Computed values

Cs$_{4}$IrSO$_{3}$ (Cm) by DFT-PBEsol -> unit cell volume (18 atoms) 502.6 Å³